crystal  space group  case  functional  remark  result
Ca2CoTaO6  R-3  -  r2SCAN+U  -  net spin moment 0.00 μB/atom
ZnSe  P63/mmc  -  r2SCAN+D3(BJ)  doubtful  D(E) averaged from about 0.2 eV below to about 0.2 eV above EF 0.034 states/eV per atom
Fe3Ru4Ge  Im-3m  -  DFT-PBE  -  heat of formation -0.01 eV/atom
Na2BaTi2N4  I41/acd  -  DFT-r2SCAN  -  mass per unit volume 3.97 g/cm3; atomization energy per atom 4.77 eV/atom
CuAu-type NaBi(110) slab  -  4.8 Å film  DFT-PBEsol  -  D(E) averaged from about 0.2 eV below to about 0.2 eV above EF 0.329 states/eV per atom
β-MoB2  R-3m  -  DFT-PBEsol  -  ρ × λ parallel to the c axis 6.618 10⁻¹⁶ Ω m²
NaGdO2  R-3m  -  DFT-r2SCAN  -  largest local moment 6.86 Bohr magnetons; volume magnetization μ0M 0.00 T; energy by which FM order is favored over the best competing order -4.9 meV per magnetic atom
NbCl5  C2/m  temperature: 300, bands: hse06, doping: 19  r2SCAN's bands fitted to HSE06's (with spin-orbit coupling)  -  signed HSE06+SOC energy gap of the underlying bands (negative = overlap) 3.27 eV